First-principles data

| crystal | space group | case | theory | remark | result |
|---|---|---|---|---|---|
| TlPrSe₂O₈ | R-3, #148 | - | DFT (r2SCAN) | - | distance to the next valence band 0.23 eV |
| Magnéli phase Ti₇O₁₃ | - | - | r2SCAN+U | - | highest phonon frequency 829 cm-1; highest longitudinal phonon frequency at gamma 829 cm-1; mean phonon frequency 383 cm-1; Debye temperature of the mean phonon frequency 734 K; widest phonon gap 0 cm-1; zero point energy 71.2 meV/atom |
| AgCaSb | Pnma, #62 | Ho incorporated on the Ca sublattice, under the most favorable growth conditions for the defect | r2SCAN with HSE06 band edges | further charges may be stable | formation energy with Fermi level at valence band top (charge +1) 0.65 eV; formation energy with Fermi level at valence band top (charge 0) 1.05 eV |
| chromium oxybromide (CrOBr) | Pmmn, #59 | - | r2SCAN+U+rVV10 | - | mean Bader charge (Cr) 1.74 e; mean Bader charge (O) -1.24 e; mean Bader charge (Br) -0.51 e |
| Ta2Ru3Pt3 | Pmmm | - | DFT (r2SCAN) | - | mean interband ε2 from 800 to 2500 nm 31 |
| ZnNbHf₂ | P4/mmm, #123 | - | DFT (r2SCAN) | - | quadrupole coupling size (Nb) 32.0 MHz; highest NQR line (Nb) 5.33 MHz; field gradient Vzz (Zn) -0.86 ×10²¹ V/m²; field gradient's asymmetry (Zn) 0.00; quadrupole coupling size (Zn) 2.54 MHz; highest NQR line (Zn) 0.761 MHz |
| DyTb₂Rb₃Te₆ | C2/m, #12 | - | r2SCAN+rVV10 | - | nearest neighbours (Dy–Te) 3.09 Å; nearest neighbours (Tb–Te) 3.10 Å; nearest neighbours (Rb–Te) 3.61 Å |
| ordered Hg₀.₅Zn₀.₅Te | Pna2₁, #33 | - | r2SCAN+rVV10 | - | rms displacement along one axis at 0 K (Hg) 0.047 Å; rms displacement along one axis at 0 K (Zn) 0.051 Å; rms displacement along one axis at 0 K (Te) 0.041 Å |
| CuSr₂Cl₆ | P2₁/c, #14 | - | r2SCAN+rVV10 | - | mean on site force constant (Sr) 73 N/m; mean on site force constant (Cu) 115 N/m; mean on site force constant (Cl) 66 N/m |
| CdGa2SnAs4 | I-42m | (101) surface, ending in half a plane of Cd over As, from the bulk band edges | hybrid DFT (HSE06) | - | surface ionization energy 4.97 eV |
| TeSe | I4/mmm, #139 | - | r2SCAN+rVV10 | - | states at the Fermi level per eV per atom of its element (Te 5s) 0.026; states at the Fermi level per eV per atom of its element (Te 5p) 0.33; states at the Fermi level per eV per atom of its element (Se 4p) 0.28 |
| MgZn3S4 | Pm | at 300 K | DFT (r2SCAN) | - | lattice thermal conductivity within one 100 nm grain (a) 5.5 W/(m K); lattice thermal conductivity within one 100 nm grain (b) 7.3 W/(m K); lattice thermal conductivity within one 100 nm grain (c) 5.3 W/(m K) |
| YHf2Co2 | I4/mmm | - | DFT (r2SCAN) | - | permittivity at 633 nm (ε1) 8.2; permittivity at 633 nm (ε2) 19 |
| Fe₂RaSe₃ | Pm, #6 | - | r2SCAN+rVV10 | has imaginary modes; without LO-TO splitting | highest zone-center phonon 295 cm⁻¹ |
| MgCaLiSiN₃ | C2/m, #12 | - | DFT (r2SCAN) | - | field gradient Vzz (Li) -0.29 ×10²¹ V/m²; field gradient's asymmetry (Li) 0.88; quadrupole coupling size (Li) 0.283 MHz; highest NQR line (Li) 0.159 MHz; field gradient Vzz (Ca) -2.81 ×10²¹ V/m²; field gradient's asymmetry (Ca) 0.28 |
| Ti9O2N4 | P-3c1 | - | DFT (r2SCAN) | - | unscreened plasma energy of free electrons 2.81 eV; least unscreened plasma energy over polarisations 2.71 eV; lowest plasmon 13.74 eV; sunlight absorbed by an opaque piece 46 %; daylight through a 10 nm film 26 %; width of hyperbolic range 0.00 eV |
| PbTl₂Br₄ | C2/m, #12 | -2.4% strain applied along the [100] axis | PET-OMAD-S (machine-learned potential) | - | volume 34.6 Å³ per atom |
| GaPdCaGe₂ | I-4m2, #119 | - | DFT (r2SCAN) | - | unscreened plasma energy of free electrons 4.50 eV; least unscreened plasma energy over polarisations 4.00 eV; lowest plasmon 14.52 eV; sunlight absorbed by an opaque piece 45 %; daylight through a 10 nm film 25 %; width of hyperbolic range 0.00 eV |
| Cs₃HF₂ | P-3m1, #164 | - | hybrid DFT (HSE06) | - | calculated least direct gap 4.64 eV; calculated band gap with spin-orbit coupling 4.29 eV |
| CsS3 | P-1 | - | r2SCAN+rVV10 | - | calculated band gap 1.78 eV |
| Hf₄SiC₂As | P-6m2, #187 | - | DFT (r2SCAN) | - | plasma frequency 3.54 eV; rms Fermi velocity 4.88 ×10⁵ m/s; resistivity times mean free path 20.2 ×10⁻¹⁶ Ω m²; lowest plasma frequency 2.14 eV; highest plasma frequency 4.06 eV; resistivity times mean free path along best axis 15.8 ×10⁻¹⁶ Ω m² |
| TiPrNaO₄ | P4/nmm, #129 | mobile holes (h⁺) | r2SCAN with spin–orbit coupling | - | Seebeck coefficient at 300 K (doping 1e+18 per cm³) 764 μV/K; Seebeck coefficient at 300 K (doping 1e+19 per cm³) 566 μV/K; Seebeck coefficient at 300 K (doping 1e+20 per cm³) 369 μV/K; Seebeck coefficient at 300 K (doping 1e+21 per cm³) 178 μV/K |
| ordered Ba₀.₅Sr₀.₅TiO₃ | I4mm, #107 | O vacancy, crystallographic site 4b, atomic coordinates (0, 0.5, 0.01) | DD-RSH-CAM | further charges may be stable; By its imaginary polar vibration the perfect crystal would distort at 0 K, and these numbers are for the undistorted form | zero phonon line (hole capture at charge +1) 3.56 eV; relaxation energy (hole capture at charge +1) 1.03 eV; mean phonon energy (hole capture at charge +1) 95 meV; lower bound on the Huang Rhys factor (hole capture at charge +1) 10.9 |
| Y2Sc5GaN8 | C222 | neutral N interstitial, 32-atom cell | DFT (r2SCAN) | - | net spin moment of the cell 1 μB |